(La₂O₃)₀.₄₀₈(HfO₂)₀.₅₉₂ glass by r²SCAN+rVV10 (remark: a learned potential made the glass) -> vibrational specific heat (harmonic, T = 100 K) 0.145 J g⁻¹ K⁻¹, vibrational specific heat (harmonic, T = 150 K) 0.206 J g⁻¹ K⁻¹, vibrational specific heat (harmonic, T = 200 K) 0.250 J g⁻¹ K⁻¹, vibrational specific heat (harmonic, T = 250 K) 0.280 J g⁻¹ K⁻¹, vibrational specific heat (harmonic, T = 300 K) 0.301 J g⁻¹ K⁻¹, vibrational specific heat (harmonic, T = 400 K) 0.327 J g⁻¹ K⁻¹
Sb₄₆S₅₄ glass (at.%) by r²SCAN+rVV10 (remark: a learned potential made the glass) -> vibrational specific heat (harmonic, T = 500 K) 0.332 J g⁻¹ K⁻¹, vibrational specific heat (harmonic, T = 600 K) 0.334 J g⁻¹ K⁻¹
(HfO₂)₀.₉₀₇(Al₂O₃)₀.₀₉₃ glass by r²SCAN+rVV10 (remark: a learned potential made the glass) -> vibrational specific heat (harmonic, T = 500 K) 0.351 J g⁻¹ K⁻¹, vibrational specific heat (harmonic, T = 600 K) 0.364 J g⁻¹ K⁻¹
amorphous Co82C7B6P5 by r2SCAN (remark: a learned potential made the glass) -> vibrational specific heat (harmonic, T = 100 K) 0.233 J g⁻¹ K⁻¹, vibrational specific heat (harmonic, T = 150 K) 0.323 J g⁻¹ K⁻¹, vibrational specific heat (harmonic, T = 200 K) 0.376 J g⁻¹ K⁻¹, vibrational specific heat (harmonic, T = 250 K) 0.407 J g⁻¹ K⁻¹, vibrational specific heat (harmonic, T = 300 K) 0.428 J g⁻¹ K⁻¹, vibrational specific heat (harmonic, T = 400 K) 0.451 J g⁻¹ K⁻¹
Bi₄₀O₆₀ glass (at.%) by r²SCAN+rVV10 (remark: a learned potential made the glass) -> vibrational specific heat (harmonic, T = 100 K) 0.128 J g⁻¹ K⁻¹, vibrational specific heat (harmonic, T = 150 K) 0.167 J g⁻¹ K⁻¹, vibrational specific heat (harmonic, T = 200 K) 0.195 J g⁻¹ K⁻¹, vibrational specific heat (harmonic, T = 250 K) 0.214 J g⁻¹ K⁻¹, vibrational specific heat (harmonic, T = 300 K) 0.227 J g⁻¹ K⁻¹, vibrational specific heat (harmonic, T = 400 K) 0.242 J g⁻¹ K⁻¹
H₄₉C₄₀B₁₁ glass (mass density 1.324 g cm⁻³) by r²SCAN+rVV10 (remark: a learned potential made the glass) -> vibrational specific heat (harmonic, T = 100 K) 0.413 J g⁻¹ K⁻¹, vibrational specific heat (harmonic, T = 150 K) 0.637 J g⁻¹ K⁻¹, vibrational specific heat (harmonic, T = 200 K) 0.853 J g⁻¹ K⁻¹, vibrational specific heat (harmonic, T = 250 K) 1.07 J g⁻¹ K⁻¹, vibrational specific heat (harmonic, T = 300 K) 1.29 J g⁻¹ K⁻¹, vibrational specific heat (harmonic, T = 400 K) 1.69 J g⁻¹ K⁻¹
Fe₈₅Co₅P₁₀ glass (at.%) by r2SCAN (remark: a learned potential made the glass; some cells are partly ordered) -> vibrational specific heat (harmonic, T = 500 K) 0.452 J g⁻¹ K⁻¹, vibrational specific heat (harmonic, T = 600 K) 0.457 J g⁻¹ K⁻¹
Ga₁₄Ge₁₈Se₆₈ glass (at.%) by r²SCAN+rVV10 (remark: a learned potential made the glass) -> vibrational specific heat (harmonic, T = 500 K) 0.319 J g⁻¹ K⁻¹, vibrational specific heat (harmonic, T = 600 K) 0.321 J g⁻¹ K⁻¹
Co₆₈Y₁₉Al₇B₆ glass (at.%) by r2SCAN (remark: a learned potential made the glass) -> vibrational specific heat (harmonic, T = 100 K) 0.239 J g⁻¹ K⁻¹, vibrational specific heat (harmonic, T = 150 K) 0.311 J g⁻¹ K⁻¹, vibrational specific heat (harmonic, T = 200 K) 0.349 J g⁻¹ K⁻¹, vibrational specific heat (harmonic, T = 250 K) 0.370 J g⁻¹ K⁻¹, vibrational specific heat (harmonic, T = 300 K) 0.384 J g⁻¹ K⁻¹, vibrational specific heat (harmonic, T = 400 K) 0.398 J g⁻¹ K⁻¹
Ge₈Te₃₂Se₆₀ glass (at.%) by r²SCAN+rVV10 (remark: a learned potential made the glass) -> vibrational specific heat (harmonic, T = 500 K) 0.261 J g⁻¹ K⁻¹, vibrational specific heat (harmonic, T = 600 K) 0.263 J g⁻¹ K⁻¹
(Y₂O₃)₀.₈₁₈(HfO₂)₀.₁₈₂ glass by r²SCAN+rVV10 (remark: a learned potential made the glass) -> vibrational specific heat (harmonic, T = 100 K) 0.179 J g⁻¹ K⁻¹, vibrational specific heat (harmonic, T = 150 K) 0.272 J g⁻¹ K⁻¹, vibrational specific heat (harmonic, T = 200 K) 0.339 J g⁻¹ K⁻¹, vibrational specific heat (harmonic, T = 250 K) 0.386 J g⁻¹ K⁻¹, vibrational specific heat (harmonic, T = 300 K) 0.418 J g⁻¹ K⁻¹, vibrational specific heat (harmonic, T = 400 K) 0.456 J g⁻¹ K⁻¹
Hf₀.₄₆Al₀.₂₆La₀.₁₅Zr₀.₁₃O₁.₀₁₃N₀.₅₂₂ glass by r²SCAN+rVV10 (remark: a learned potential made the glass) -> vibrational specific heat (harmonic, T = 500 K) 0.385 J g⁻¹ K⁻¹, vibrational specific heat (harmonic, T = 600 K) 0.399 J g⁻¹ K⁻¹
melt-quenched amorphous titanium aluminum hafnium oxide (Al/(Ti+Al+Hf) = 0.37, Hf/(Ti+Al+Hf) = 0.24) by r²SCAN+rVV10 (remark: a learned potential made the glass) -> vibrational specific heat (harmonic, T = 100 K) 0.171 J g⁻¹ K⁻¹, vibrational specific heat (harmonic, T = 150 K) 0.278 J g⁻¹ K⁻¹, vibrational specific heat (harmonic, T = 200 K) 0.368 J g⁻¹ K⁻¹, vibrational specific heat (harmonic, T = 250 K) 0.438 J g⁻¹ K⁻¹, vibrational specific heat (harmonic, T = 300 K) 0.491 J g⁻¹ K⁻¹, vibrational specific heat (harmonic, T = 400 K) 0.562 J g⁻¹ K⁻¹
(Ta₂O₅)₀.₆₉₅(TiO₂)₀.₃₀₅ glass by r²SCAN+rVV10 (remark: a learned potential made the glass) -> vibrational specific heat (harmonic, T = 500 K) 0.381 J g⁻¹ K⁻¹, vibrational specific heat (harmonic, T = 600 K) 0.395 J g⁻¹ K⁻¹
amorphous Ge27S73 by r²SCAN+rVV10 (remark: a learned potential made the glass) -> vibrational specific heat (harmonic, T = 100 K) 0.289 J g⁻¹ K⁻¹, vibrational specific heat (harmonic, T = 150 K) 0.382 J g⁻¹ K⁻¹, vibrational specific heat (harmonic, T = 200 K) 0.443 J g⁻¹ K⁻¹, vibrational specific heat (harmonic, T = 250 K) 0.482 J g⁻¹ K⁻¹, vibrational specific heat (harmonic, T = 300 K) 0.508 J g⁻¹ K⁻¹, vibrational specific heat (harmonic, T = 400 K) 0.536 J g⁻¹ K⁻¹
W₅₄Pt₂₄Co₁₇B₅ glass (at.%) by r2SCAN (remark: a learned potential made the glass; some cells are partly ordered) -> vibrational specific heat (harmonic, T = 500 K) 0.155 J g⁻¹ K⁻¹, vibrational specific heat (harmonic, T = 600 K) 0.157 J g⁻¹ K⁻¹
Si₆₂B₂₂C₁₀N₆ glass (at.%, mass density 2.080 g cm⁻³) by r²SCAN+rVV10 (remark: a learned potential made the glass) -> vibrational specific heat (harmonic, T = 100 K) 0.282 J g⁻¹ K⁻¹, vibrational specific heat (harmonic, T = 150 K) 0.466 J g⁻¹ K⁻¹, vibrational specific heat (harmonic, T = 200 K) 0.612 J g⁻¹ K⁻¹, vibrational specific heat (harmonic, T = 250 K) 0.721 J g⁻¹ K⁻¹, vibrational specific heat (harmonic, T = 300 K) 0.804 J g⁻¹ K⁻¹, vibrational specific heat (harmonic, T = 400 K) 0.914 J g⁻¹ K⁻¹
Si₀.₄₉Y₀.₃Al₀.₂₁O₁.₀₂₃N₀.₄₈₁ glass by r²SCAN+rVV10 (remark: a learned potential made the glass) -> vibrational specific heat (harmonic, T = 100 K) 0.203 J g⁻¹ K⁻¹, vibrational specific heat (harmonic, T = 150 K) 0.325 J g⁻¹ K⁻¹, vibrational specific heat (harmonic, T = 200 K) 0.429 J g⁻¹ K⁻¹, vibrational specific heat (harmonic, T = 250 K) 0.515 J g⁻¹ K⁻¹, vibrational specific heat (harmonic, T = 300 K) 0.584 J g⁻¹ K⁻¹, vibrational specific heat (harmonic, T = 400 K) 0.682 J g⁻¹ K⁻¹
Si₀.₆₂B₀.₂₇Ca₀.₁₁O₁.₂₉₈N₀.₃₀₅ glass by r²SCAN+rVV10 (remark: a learned potential made the glass) -> vibrational specific heat (harmonic, T = 500 K) 1.00 J g⁻¹ K⁻¹, vibrational specific heat (harmonic, T = 600 K) 1.07 J g⁻¹ K⁻¹
Si₀.₉₄Ca₀.₀₆O₀.₂₇₇N₁.₁₀₉ glass by r²SCAN+rVV10 (remark: a learned potential made the glass) -> vibrational specific heat (harmonic, T = 100 K) 0.176 J g⁻¹ K⁻¹, vibrational specific heat (harmonic, T = 150 K) 0.326 J g⁻¹ K⁻¹, vibrational specific heat (harmonic, T = 200 K) 0.464 J g⁻¹ K⁻¹, vibrational specific heat (harmonic, T = 250 K) 0.586 J g⁻¹ K⁻¹, vibrational specific heat (harmonic, T = 300 K) 0.689 J g⁻¹ K⁻¹, vibrational specific heat (harmonic, T = 400 K) 0.844 J g⁻¹ K⁻¹
amorphous Ta76Co13W11 by r2SCAN (remark: a learned potential made the glass) -> vibrational specific heat (harmonic, T = 100 K) 0.111 J g⁻¹ K⁻¹, vibrational specific heat (harmonic, T = 150 K) 0.131 J g⁻¹ K⁻¹, vibrational specific heat (harmonic, T = 200 K) 0.139 J g⁻¹ K⁻¹, vibrational specific heat (harmonic, T = 250 K) 0.143 J g⁻¹ K⁻¹, vibrational specific heat (harmonic, T = 300 K) 0.145 J g⁻¹ K⁻¹, vibrational specific heat (harmonic, T = 400 K) 0.148 J g⁻¹ K⁻¹
Hf₀.₇₅Sr₀.₁₉Al₀.₀₆O₁.₁₂₄N₀.₄₃₇ glass by r²SCAN+rVV10 (remark: a learned potential made the glass) -> vibrational specific heat (harmonic, T = 100 K) 0.126 J g⁻¹ K⁻¹, vibrational specific heat (harmonic, T = 150 K) 0.181 J g⁻¹ K⁻¹, vibrational specific heat (harmonic, T = 200 K) 0.223 J g⁻¹ K⁻¹, vibrational specific heat (harmonic, T = 250 K) 0.255 J g⁻¹ K⁻¹, vibrational specific heat (harmonic, T = 300 K) 0.279 J g⁻¹ K⁻¹, vibrational specific heat (harmonic, T = 400 K) 0.309 J g⁻¹ K⁻¹
amorphous Sn65In26Al9 oxide by r²SCAN+rVV10 (remark: a learned potential made the glass) -> vibrational specific heat (harmonic, T = 500 K) 0.453 J g⁻¹ K⁻¹, vibrational specific heat (harmonic, T = 600 K) 0.468 J g⁻¹ K⁻¹
(TiO₂)₀.₆₇₅(Nb₂O₅)₀.₂₅(HfO₂)₀.₀₇₅ glass by r²SCAN+rVV10 (remark: a learned potential made the glass) -> vibrational specific heat (harmonic, T = 100 K) 0.204 J g⁻¹ K⁻¹, vibrational specific heat (harmonic, T = 150 K) 0.321 J g⁻¹ K⁻¹, vibrational specific heat (harmonic, T = 200 K) 0.414 J g⁻¹ K⁻¹, vibrational specific heat (harmonic, T = 250 K) 0.485 J g⁻¹ K⁻¹, vibrational specific heat (harmonic, T = 300 K) 0.537 J g⁻¹ K⁻¹, vibrational specific heat (harmonic, T = 400 K) 0.605 J g⁻¹ K⁻¹